Sm3Cu4Ge4 (Immm) | r2SCAN | K_0 103 GPa